Within DFT (LDA), hexagonal InB2N3 [P6_3/mcm] is found to have a unit cell volume of 142.8 Å³, a number of atoms in the cell of 12 and a volume per atom of 11.90 Å³.
tetragonal Ca2RhPd [P4/mmm] was studied in DFT-r2SCAN, where its unit cell volume (Z = 1) equals 81.64 Å³.
Within DFT-HSE06, Ti2GaP [R-3m] is found to have a unit cell volume (hexagonal axes, Z = 3) of 193.9 Å³ and a volume per atom of 16.16 Å³.
Within PET-OMat-S (machine-learned potential), trigonal Nb3CrC2N2 [P3m1] is found to have a unit cell volume (Z = 1) of 84.33 Å³.
monoclinic Ni5Sb [C2/m] was studied in DFT-PBEsol, where its unit cell volume (12 atoms) equals 140.5 Å³.
PdCl2 [I4/m] was studied in DFT-PBE, where its unit cell volume equals 1151 Å³ and its number of formula units Z equals 12.
triclinic In2SnGeTe4 [P1] was studied in MACE-MPA-0 (machine-learned potential), where its unit cell volume (24 atoms) equals 731.2 Å³.
rhombohedral MgZnSn2O6 [R3] was studied in DFT (LDA), where its unit cell volume (hexagonal axes, 30 atoms) equals 328.3 Å³.
orthorhombic La3Pt3Ni [Imm2] was studied in PET-OMat-S (machine-learned potential), where its unit cell volume (14 atoms) equals 333.5 Å³ and its volume per atom equals 23.82 Å³.
Within vdW-DF3-opt1, tetragonal MgLi2SbS4 [I-42m] is found to have a unit cell volume of 358.8 Å³ and a number of atoms in the cell of 16.
Within DFT-PBEsol, L10 CoPt [P4/mmm] is found to have a unit cell volume of 25.84 Å³ and a number of formula units Z of 1.
Within r²SCAN+rVV10, paraelectric SbSI is found to have a unit cell volume (Z = 4) of 360.8 Å³.
Within DFT-PBEsol, hexagonal Cd3B2Ge3C2 [P-6m2] is found to have a unit cell volume (Z = 1) of 152.9 Å³ and a volume per atom of 15.29 Å³.
Within TM, trigonal AlSiCN [P3m1] is found to have a unit cell volume of 41.36 Å³, a number of formula units Z of 1 and a volume per atom of 10.34 Å³.
CuZn2Al6 [P-62m] was studied in DFT-r2SCAN, where its unit cell volume equals 135.7 Å³, its number of formula units Z equals 1 and its volume per atom equals 15.08 Å³.
Within MACE-MPA-0 (machine-learned potential), CsCl-type CuZr is found to have a unit cell volume (Z = 1) of 35.01 Å³.